HoTaO4 [C2/c], Mg on Ho's site
functional: DD-RSH-CAM
remark: 4f levels left out
transition level above valence band (+3/+2): 1.20 eV
transition level below conduction band (+3/+2): 5.77 eV

Nb2Cu3 [Immm], on the lattice of Nb2Pd3
functional: DFT (PBEsol)
lowest optical phonon at the zone centre (negative if imaginary): 46.70 cm⁻¹

Zn3Hg3SSe5 [P3m1, No. 156], +2.4% biaxial strain in the (0001) plane
functional: HSE06 hybrid DFT
computed smallest direct gap: 0.628 eV

Pd6YCa5 [Cmmm, No. 65]
functional: r2SCAN meta-GGA
energy of formation: -0.7 eV per atom

Rb6MnS4 [P63mc]
functional: r2SCAN+rVV10
electron mass (in the ab plane): 0.49 m_e
electron mass (along c): 0.51 m_e

nickel arsenic sulfide [P2_13, No. 198]
functional: r2SCAN meta-GGA
unscreened plasma energy of free electrons: 2.98 eV
lowest plasmon: 6.69 eV
sunlight absorbed by an opaque piece: 50 %
daylight through a 10 nm film: 30 %
mean interband ε2 from 800 to 2500 nm: 23

tin diselenide(10-17) surface [R-3m, No. 166], top layer Se, then Sn, from the bulk band edges
functional: HSE06 hybrid DFT
surface ionization energy: 6.4 eV

C10H16F6N10O2Si [P-1, No. 2]
functional: HSE06 hybrid DFT
computed band gap: 4.5 eV

pyrochlore iridate Ir2Eu2O7
functional: r2SCAN meta-GGA
interband ε2 (3 eV): 0.99
interband ε2 (5 eV): 3.2

Sm2CoMnO6 [P21/c]
functional: r2SCAN+U shifted to the HSE06 gap
remark: 4f levels left out
onset of direct absorption at 1 per μm: 3.02 eV
computed onset above band gap: 0.44 eV
onset of direct absorption at 10 per μm: 3.06 eV
direct absorption at 589 nm: 0.00 per μm
efficiency of an ideal solar cell 0.5 μm thick by direct absorption: 3.6 %

Sn2BeBr6 [C2/c, No. 15]
functional: r2SCAN+rVV10
nearest neighbours (Be–Br): 2.17 Å
nearest neighbours (Sn–Br): 2.66 Å

double perovskite BiLaSr2O6
functional: HSE06 hybrid DFT
computed least direct gap: 3.87 eV
computed band gap with spin-orbit coupling: 3.49 eV
computed least direct gap with spin-orbit coupling: 3.91 eV

TaEu2CeO6 [P2_1/c, No. 14]
functional: HSE06 hybrid DFT
computed least direct gap: 2.15 eV

CaCN2 [Pnma], (100) surface, ending in N over Ca
functional: r2SCAN meta-GGA
filled surface states above valence top: 0.25 eV
empty surface states below conduction bottom: 0.34 eV
tensile surface stress averaged over directions: -0.5 N/m

Co2Na9O7 [Pca2_1, No. 29]
functional: r2SCAN+U
mean Bader charge (Na): 0.85 e
mean Bader charge (Co): 1.21 e
mean Bader charge (O): -1.43 e

CuMoCa2 [Pmma, No. 51]
functional: r2SCAN meta-GGA
volume: 27 Å³ per atom

RhIrFeV [I-4m2, No. 119]
functional: DFT (PBEsol)
remark: doubtful
lattice constant a: 3.792 Å
lattice constant c: 7.157 Å

Al14Sr13 [C2/m, No. 12]
functional: r2SCAN meta-GGA
mean Bader basin volume (Sr): 22.9 Å³
mean Bader basin volume (Al): 36.4 Å³

Zn5HfSc2 [I4/mmm, No. 139]
functional: r2SCAN meta-GGA
Curie temperature: 71 K
mean field temperature: 93 K
Curie Weiss temperature: 93 K
magnon bandwidth: 357 meV

Sr-terminated SrVO3(001) covered by Ir(111)
functional: r2SCAN+rVV10
remark: this method failed its lab check
work of separation: 1.50 J/m²
work of adhesion (at most twice the metal's surface energy): 1.50 J/m²
contact angle: 119 degrees

Al3MnZr3Ge2 [P-62m, No. 189]
functional: r2SCAN meta-GGA
Curie Weiss temperature: -607 K

Pb2Ca3SrTe6 [C2/m, No. 12]
functional: r2SCAN+rVV10
mean Bader basin volume (Sr): 20.3 Å³
mean Bader basin volume (Ca): 15.0 Å³
mean Bader basin volume (Pb): 27.3 Å³
mean Bader basin volume (Te): 47.5 Å³

F-43m BAs(110) deposited on P4/nmm LaOF(100)
functional: r2SCAN+rVV10
work of separation: 0.33 J/m²
shortest distance across: 3.15 Å
interface dipole: 0.54 eV

CrMo2NbN4 [P3m1, No. 156]
functional: MACE-MPA-0 (machine-learned potential)
lowest optical phonon at the zone centre (negative if imaginary): 96.77 cm⁻¹